Computed values

r2SCAN run on Au5Sb (#189) finished: mean Bader basin volume V_Bader of Au = 18.7 Å^3, mean Bader basin volume V_Bader of Sb = 18.9 Å^3